DFT results

compound	space group	method	highest polar longitudinal optical phonon frequency [cm-1]
barium vanadium oxide Ba3V4O13	C2/c	DFT-r2SCAN	986
calcium tantalum oxide Ca4Ta2O9	P-3c1	DFT-r2SCAN	764
anti-K2NiF4-type Ca4Sb2O	-	r2SCAN and r2SCAN+rVV10	399
ZnSbF7	Imma	DFT-r2SCAN	730
Sr3FeMoO7	I4mm	r2SCAN+U and PBEsol+U	810
potassium copper zirconium selenide KCuZrSe3	Cmcm	DFT-r2SCAN	249
copper magnesium tin sulfide Cu2MgSn3S8	R-3m	DFT-r2SCAN	364
beta-KBiSe2	-	r2SCAN and r2SCAN+rVV10	194
Li2B2O4(OH)4	P2_1/c	r2SCAN and r2SCAN+rVV10	3593
WTe3O12	P2	DFT-r2SCAN	935
Ca2MnSbO6	P2_1/m	r2SCAN+U and HSE06	766
Pr3Sb5O12	I-43m	DFT-r2SCAN	692
neodymium mercury oxide Nd2HgO4	C2/m	DFT-r2SCAN	712
MnTa2F12	P-1	r2SCAN+U+rVV10 and HSE06	738
foordite tin niobate	-	DFT-r2SCAN	902
Bi2NiMnO6 (bismuth nickel manganese oxide)	C2/c	r2SCAN+U and PBEsol+U	639
Hf2(CN2)N2	P-3m1	DFT-r2SCAN	2237
ZnIn2Te2S2	P1	r2SCAN and r2SCAN+rVV10	327
Ba3In2O5Cl2	I4/mmm	DFT-r2SCAN	729
marinite Li2Co(SO4)2	-	r2SCAN+U and HSE06	1249
scandium chromium oxide Sc3CrO6	R-3	r2SCAN+U and HSE06	756
SeS (selenium monosulfide)	C2	r2SCAN and r2SCAN+rVV10	421
PdGeSe3	C2/m	r2SCAN and r2SCAN+rVV10	310
BaSrCa2Te4	P2/m	r2SCAN and r2SCAN+rVV10	212